First-principles data

When P42/mnm SnO2(100) on Pmn21 Cu2CdSiS4(110) is calculated with r2SCAN+rVV10, the ideal work of separation is 0.367 J/m2, the closest atomic contact across the interface is 2.18 Å and the potential step due to the interface dipole is 0.986 eV.
When monoclinic Ag2 Au8 Ca1 [C2/m] is calculated with r²SCAN, the imaginary part of the interband dielectric function at 0.5 eV is 97, the imaginary part of the interband dielectric function at 0.75 eV is 65, the imaginary part of the interband dielectric function at 1 eV is 45, the imaginary part of the interband dielectric function at 1.25 eV is 30, the imaginary part of the interband dielectric function at 1.5 eV is 18 and the imaginary part of the interband dielectric function at 2 eV is 7.5.
Experimentally, As1 Ga1 (F-43m) has a bulk modulus of 74.8 GPa (single crystal, 300 K, from single-crystal elastic constants). When tetragonal As1 Ga1 [P4_2/mnm] is calculated with r2SCAN+rVV10, the calculated derivative of the smallest direct gap with respect to ln V is -7.80 eV and the modulus of hydrostatic compression is 68.4 GPa.
When C4H20Cl6Ir2O6 [P-1] (+1.6% biaxial strain in the (001) plane) is calculated with r2SCAN+D3(BJ), the calculated minimum direct band gap is 2.512 eV.
We ran r²SCAN on Ca2LaRuO6 [P-1] (at 600 K) and found that its 50% quantile of the κ_L-weighted phonon frequency distribution for a 100 nm grain size is 61 cm⁻¹ and its 90% quantile of the κ_L-weighted phonon frequency distribution for a 100 nm grain size is 263 cm⁻¹.
We ran r²SCAN on orthorhombic Hf1 Sc1 Ti1 [Cmcm] and found that its Sc 3d partial density of states at the Fermi level per eV per Sc atom is 0.88, its Hf 5d partial density of states at the Fermi level per eV per Hf atom is 0.68 and its Ti 3d partial density of states at the Fermi level per eV per Ti atom is 0.76.
We ran r2SCAN+U on rhombohedral Ca1 F6 Li2 Ni1 [R3] and found that its m_h* (ab plane) is 35 m_0 and its m_h* (∥ c) is 21 m_0.
When a neutral antimony interstitial (Sb(i)) in monoclinic Ga1 In3 Sb4 [C2] (24-atom cell) is calculated with r²SCAN (remark: doubtful: a label or description may not fit the structure that was computed), the displacement d_max of the most displaced host atom is 2.708 Å.
We ran r2SCAN+rVV10 on orthorhombic Br1 Mn1 Sb1 Se2 [Pnma] and found that its K_0 is 38 GPa.
When electrons in SrCa3Ge2 [Pmc21] is calculated with r2SCAN + spin-orbit coupling (remark: The undoped crystal's own electrons and holes change the coefficient by 10 μV/K or more up to 10¹⁸ per cm³ at 900 K, and the second set's often at heavier doping and lower temperature too. Those values hang on the gap, and on giving electrons and holes the same relaxation time. r2SCAN usually makes a gap too narrow. HSE06 gives these bands a gap of 0.81 eV), the thermopower at 900 K for a doping level of 1e+18 cm⁻³ is -346 μV/K, the thermopower at 900 K for a doping level of 1e+19 cm⁻³ is -361 μV/K, the thermopower at 900 K for a doping level of 1e+20 cm⁻³ is -205 μV/K and the thermopower at 900 K for a doping level of 1e+21 cm⁻³ is -110 μV/K.
When CuGaGe [F-43m] is calculated with HSE06, the calculated band-gap energy is 0.0 eV.
When CaRuBN [P4/nmm] is calculated with r²SCAN, the wavelength of the dip in reflectivity is 530 nm and the minimum reflectance of the dip is 46 %.
We ran HSE06 on the (10-10) face of rhombohedral Po [R-3m] (6.9 Å film) (remark: doubtful: it includes the strain energy of another functional's geometry) and found that its surface energy σ is 0.2 J/m2.
When carbon replacing antimony (CSb) in cubic As3 Ga4 Sb1 [P-43m] (in the growth that favours it most) is calculated with r2SCAN+rVV10 with HSE06 band edges, the formation energy (E_F = E_g/2) is 1.27 eV.
When trigonal Ca1 La2 Se3 [P-3m1] is calculated with BLYP, the electronic DOS in a window of about ±0.2 eV centered on the Fermi energy is 0.509 states/eV per atom.
We ran HSE06 + spin-orbit coupling on electrons in WN2 [Fd-3m] and found that its maximum PF/τ at 300 K is 4.0 ×10¹⁰ W/(m K² s), its maximum PF/τ at 600 K is 11 ×10¹⁰ W/(m K² s) and its maximum PF/τ at 900 K is 19 ×10¹⁰ W/(m K² s).